Calculated properties

Within r2SCAN+U, monoclinic Ba3O9Ti4 (001) (C2, No. 5) (Ti-terminated, with 3 O beneath, from the bulk band edges) is found to have a surface ionization energy of 3.20 eV.
Ga4Al4P3As5 (Cm) (on the lattice of In4Al4P3As5) was studied in PBE0, where its theoretical lowest direct bandgap equals 2.093 eV.
Within DD-PBE0, monoclinic Al2As5Ga4P (Pm, No. 6) is found to have a theoretical largest gap near EF of 1.631 eV and a theoretical E_gap (HOMO-LUMO) of 1.631 eV.
Within r2SCAN+SOC, electrons in the conduction band of monoclinic AsMg2P3Si2 (C2, No. 5) is found to have a thermoelectric power at 300 K and a carrier density of 1e+18 cm⁻³ of -360 uV/K, a thermoelectric power at 300 K and a carrier density of 1e+19 cm⁻³ of -174 uV/K and a thermoelectric power at 300 K and a carrier density of 1e+20 cm⁻³ of -54 uV/K.
Within r2SCAN+rVV10, orthorhombic Au3BaSb (Cmcm, No. 63) is found to have an interband part of Im ε(ω) at a photon energy of 3 eV of 9.1 and an interband part of Im ε(ω) at a photon energy of 5 eV of 6.4.
Within DFT (PBEsol), monoclinic Ag2GePbS2Se2 (C2, No. 5) is found to have a lowest q = 0 optical phonon frequency ν_opt (minus sign if imaginary) of 30.01 cm-1.
Within r2SCAN meta-GGA, tetragonal scandium niobate (ScNbO4) (I4_1/amd, No. 141) is found to have a cell volume per atom of 13.1 Å³/atom.
monoclinic Mg3O12Si4 (Cc, No. 9) was studied in HSE06 hybrid DFT, where its theoretical energy band gap equals 5.54 eV.
Within RPBE, orthorhombic In3PTe3 (110) (Pmn2_1, No. 31) (remark: on (110), next to In and Te) is found to have a dissociative adsorption barrier of gas-phase H2 (RPBE) of 0.791 eV, a transition-state energy ETS for dissociative adsorption of H2 with the RPBE functional of 0.79 eV and an E_ads(dissociated H2, adjacent fragments, RPBE) of 0.62 eV.
Within r2SCAN meta-GGA, cubic N12P6Pb4S (I-43m, No. 217) is found to have a closest P–N contact distance of 1.63 Å, a closest Pb–N contact distance of 2.55 Å and a closest Pb–S contact distance of 2.79 Å.
Ti4Ta2Nb5 (P-1) was studied in r2SCAN meta-GGA, where its density of states at the Fermi energy including spin-orbit interaction equals 1.47 per eV per atom and its cohesive energy per atom with spin-orbit coupling (SOC) equals 5.91 eV/atom.
Within DFT (PBEsol), a neutral Fe interstitial in CaRuFeP2 (I-4m2) (25-atom cell) is found to have a greatest distance moved by any host atom of 0.449 Å.
Within r2SCAN+rVV10, triclinic C16H12F3NO4 (P-1, No. 2) is found to have an E above hull of 245 meV/atom, an energy of cohesion of 5.17 eV/atom and a mass density of 1.68 g/cm³.
Within r2SCAN meta-GGA, hexagonal Al3FeSi2Ti3 (P-62m, No. 189) is found to have a mean Ti Bader volume of 11.0 Å^3, a mean Fe Bader volume of 25.6 Å^3, a mean Al Bader volume of 7.6 Å^3 and a mean Si Bader volume of 25.6 Å^3.
tetragonal CHfN3Zr3 (110) (P4mm, No. 99) (4.6 Å slab) was studied in DFT (PBEsol), where its specific surface energy equals 1.76 J m⁻².
Within r2SCAN meta-GGA, Nb3B2As (P63/mmc) is found to have a cell volume per atom of 14.0 Å³/atom.
Within DFT (PBEsol), rhombohedral Hf3MoN3 (R3m, No. 160) is found to have a cell volume per atom of 12.5 Å³/atom.
Within r2SCAN+rVV10, the (001) surface of Ta3Pd6Hg2 (Immm) is found to have a specific surface energy of 0.97 J m⁻².
Within r2SCAN meta-GGA, hexagonal Ca4Cl6O (P6_3mc, No. 186) is found to have an average longitudinal optical (LO) phonon energy of 37 meV.
Within r2SCAN meta-GGA, cubic FeGaIrRu (F-43m, No. 216) is found to have a plasma frequency of 4.92 eV, a Fermi velocity vF (rms) of 5.98 ×10⁵ m/s, a ρλ of 12.9 ×10⁻¹⁶ Ω m² and a transport spin polarization of 70 %.
Within r2SCAN+rVV10 with HSE06 band edges, the point defect N(S) in monoclinic GePdS2Se (C2/m, No. 12) (4i site at (0.13, 0, 0.96)) is found to have an emission FWHM at 300 K for electron capture in charge state 0 of 0.24 eV.
The (110) surface of Cu2Al2Se3S (C2) (ending in Cu over Se, from the bulk band edges) was studied in r2SCAN meta-GGA, where its surface ionization energy equals 5.16 eV.
Within r2SCAN meta-GGA, SrNiPd2In4 (R-3m) is found to have an abs(CQ) for Pd of 3.31 MHz and a highest zero-field quadrupole resonance frequency of the Pd nuclei of 0.992 MHz.
hexagonal BiInPt2 (P-6m2, No. 187) was studied in r2SCAN meta-GGA, where its ħω_p (intraband, unscreened) equals 6.28 eV, its smallest principal Drude plasma energy ħω_p equals 4.60 eV, its lowest plasmon energy equals 12.02 eV, its plasmonic quality factor −ε1/ε2 at 633 nm equals 0.33, its solar absorptance at zero transmittance equals 37 % and its visible light transmission (VLT) through a 10 nm film equals 21 %.